First-principles data

At the r2SCAN level, defect chalcopyrite Ga<sub>2</sub>CdS<sub>4</sub> (remark: signs depend on the cell's orientation) shows an ionic contribution to the Pockels coefficient r<sub>41</sub> of -0.86 pm/V, an ionic contribution to the Pockels coefficient r<sub>63</sub> of -0.46 pm/V, an ionic contribution to the Pockels coefficient r<sub>13</sub> of 0.09 pm/V and an ionic contribution to the Pockels coefficient r<sub>51</sub> of 0.04 pm/V.